Simulation summary

WPt₃In₂ (space group P4/mmm, No. 123) by r²SCAN -> cell volume V 100.7 Å³, number of formula units Z 1
NaIrO3 (space group Cmcm) by r²SCAN -> unit cell volume (20 atoms) 223.0 Å³
BaCaSnF8 (space group Cm) by r²SCAN+D3(BJ)-ATM -> cell volume 348.9 Å³, number of atoms in the cell 22
Sc₃Au₂Zn₂Sn₂ (space group Cm, No. 8) by SevenNet-0 (machine-learned potential) -> cell volume V (18 atoms) 359.8 Å³